- Nb4Mo3Co2 [P-3m1]: r2SCAN meta-GGA V/N 16 Å³/atom
- BaGaSbO5 [C2/c]: r2SCAN meta-GGA ∂E$_g$/∂p 80.2 meV/GPa, computed derivative of the band gap with respect to ln V -8.97 eV, computed volume deformation potential of the minimum direct band gap -8.42 eV, bulk modulus (K) 112 GPa